First-principles data

Bi8Se3 (R-3m) by HSE06+D3 → volume of the unit cell (hexagonal axes) 988.4 Å³, number of formula units Z 3
VMoPd<sub>8</sub> (P4/m) by DFT (PBEsol) → volume of the unit cell (10 atoms) 143.2 Å³
dibarium ferrite (Ba<sub>2</sub>Fe<sub>2</sub>O<sub>5</sub>) (P4/mmm) by PET-OMat-S (machine-learned potential) (remark: not the ground state) → volume of the unit cell 134.6 Å³, number of formula units Z 1, volume per atom 14.96 Å³
Tl<sub>2</sub>SrSb<sub>2</sub>Se<sub>5</sub> (R3m) by r2SCAN meta-GGA → volume of the unit cell (hexagonal axes, 30 atoms) 896.4 Å³
V2CuAl (I4/mmm) by r2SCAN meta-GGA → volume of the unit cell (Z = 2) 107.5 Å³
BaPt<sub>3</sub>B<sub>2</sub> (P6/mmm) by r2SCAN+SOC → volume of the unit cell 90.60 Å³, number of formula units Z 1, volume per atom 15.10 Å³
tristrontium diphosphide (Sr<sub>3</sub>P<sub>2</sub>) (C2/m) by PET-OMat-S (machine-learned potential) → volume of the unit cell 987.7 Å³, number of atoms in the cell 30, volume per atom 32.92 Å³
YSc<sub>2</sub>InN<sub>4</sub> (Cccm) by DFT (PBEsol) → volume of the unit cell (Z = 4) 394.4 Å³, volume per atom 12.33 Å³
NbMo<sub>2</sub>CN<sub>2</sub> (P-6m2) by PET-OMat-S (machine-learned potential) → volume of the unit cell 63.30 Å³, number of atoms in the cell 6, volume per atom 10.55 Å³
BaCoF<sub>6</sub> (R-3m) by HSE06 hybrid DFT → volume of the unit cell (hexagonal axes, Z = 3) 343.1 Å³
Li2Ag2TiS4 (I-42m) by rev-vdW-DF2 → volume of the unit cell (18 atoms) 371.6 Å³
AlNbO4 (F-43m) by SCAN+rVV10 → volume of the unit cell (24 atoms) 561.5 Å³
yttrium platinum borocarbide (YPt<sub>2</sub>B<sub>2</sub>C) (I4/mmm) by r2SCAN meta-GGA → volume of the unit cell 154.1 Å³, number of formula units Z 2
ZnAs (Pbca) by r2SCAN meta-GGA → volume of the unit cell (Z = 8) 310.9 Å³
zirconium monosulfide (ZrS) (I4<sub>1</sub>md) by MS1 → volume of the unit cell (Z = 4) 143.1 Å³, volume per atom 17.89 Å³
Sc<sub>3</sub>SbO<sub>3</sub> (C2/m) by DFT (PBEsol) → volume of the unit cell 419.4 Å³, number of formula units Z 4